Computed values

[HSE06] VWMn4 in P-3m1: unit cell volume = 139.5 Å³, number of formula units Z = 2
[r²SCAN+rVV10] MnGeSb2O8 in Cmmm (remark: not the ground state): unit cell volume (Z = 2) = 263.7 Å³, volume per atom = 10.99 Å³
[PBEsol] Sr2HfSnO6 in P4/mmm: unit cell volume (Z = 1) = 135.8 Å³
[Tersoff (force field)] alpha-cristobalite SiO2: unit cell volume (Z = 4) = 183.7 Å³